First-principles data

According to G0W0 from r²SCAN, MnNaSb (No. 129) (start: r²SCAN) has a G0W0 quasiparticle band gap (r2SCAN starting point) of 1.30 eV, a smallest same-spin direct gap from G0W0 on top of r²SCAN of 1.73 eV, a spin splitting of the conduction band edge (r2SCAN+G0W0) of 0.00 eV and a spin splitting ΔE_VBM (G₀W₀/r²SCAN) of 0.00 eV. According to G0W0 from r²SCAN, CoAgF3 (No. 167) (start: r²SCAN) has a G0W0 quasiparticle band gap (r2SCAN starting point) of 3.18 eV, a smallest same-spin direct gap from G0W0 on top of r²SCAN of 3.21 eV, a spin splitting of the conduction band edge (r2SCAN+G0W0) of 0.00 eV and a spin splitting ΔE_VBM (G₀W₀/r²SCAN) of 0.00 eV.